{"formula": "ThZrN2", "sg": "R-3m", "xc": "DFT-r2SCAN", "volume of the unit cell (hexagonal axes, Z = 3) [Å³]": 172.0, "volume per atom [Å³]": 14.33}
{"formula": "rhombohedral SrBaSbBr", "sg": "R3m", "xc": "SevenNet-0 (machine-learned potential)", "volume of the unit cell (hexagonal axes) [Å³]": 483.3, "number of atoms in the cell": 12, "volume per atom [Å³]": 40.27}
{"formula": "tetragonal CaSrTe6", "sg": "P-4", "xc": "AM05", "volume of the unit cell [Å³]": 248.4, "number of atoms in the cell": 8}
{"formula": "Hg3SSe2", "sg": "Cc", "xc": "BEEF-vdW", "volume of the unit cell [Å³]": 732.6, "number of atoms in the cell": 24, "volume per atom [Å³]": 30.52}